PbGe4SeTe4 (I4/mmm, tetragonal) was studied in HSE06, where its unit cell volume equals 543.8 Å³ and its number of atoms in the cell equals 20.
PdNiGeSi (Pmm2) was studied in PET-OMat-S (machine-learned potential), where its unit cell volume equals 55.48 Å³, its number of atoms in the cell equals 4 and its volume per atom equals 13.87 Å³.
La4Ir6O19 (lanthanum iridium oxide) (I23, cubic) was studied in r2SCAN, where its unit cell volume equals 744.1 Å³ and its number of atoms in the cell equals 58.
KCuZrS3 (potassium copper zirconium sulfide) (Cmcm, orthorhombic) was studied in r2SCAN, where its unit cell volume equals 519.4 Å³ and its number of atoms in the cell equals 24.
RbHgAuSe2 (rubidium mercury gold selenide) (Cmme, orthorhombic) was studied in r²SCAN+rVV10, where its unit cell volume equals 581.8 Å³ and its number of formula units Z equals 4.
Within r2SCAN, Ti2ZnO (titanium zinc oxide) (Cmcm, orthorhombic) is found to have a unit cell volume of 200.2 Å³ and a number of atoms in the cell of 16.
Within PBEsol, Hf2ZrTiS8 (hafnium zirconium titanium sulfide) (I-42m, tetragonal) is found to have a unit cell volume of 473.0 Å³ and a number of atoms in the cell of 24.
lonsdaleite Ge was studied in GFN1-xTB (tight binding), where its unit cell volume equals 97.41 Å³ and its number of atoms in the cell equals 4.
Within MACE-MPA-0 (machine-learned potential), Mn5Fe (Amm2) is found to have a unit cell volume of 129.4 Å³ and a number of atoms in the cell of 12.
intermetallic Fe2Co5 (R-3m, rhombohedral) was studied in SevenNet-0 (machine-learned potential), where its unit cell volume (hexagonal axes) equals 217.3 Å³, its number of atoms in the cell equals 21 and its volume per atom equals 10.35 Å³.
Within PBE, Sm2Co12TlSn11 (P-6m2) is found to have a unit cell volume (26 atoms) of 438.6 Å³ and a volume per atom of 16.87 Å³.
C7H7BrN2S (P-1, triclinic) was studied in rVV10, where its unit cell volume equals 417.6 Å³ and its number of atoms in the cell equals 36.